First-principles data

| Compound | Symmetry | Method | Unit cell volume (Z = 2) [Å³] |
|---|---|---|---|
| BaMgPt | P4/nmm | GGA-PBE | 165.4 |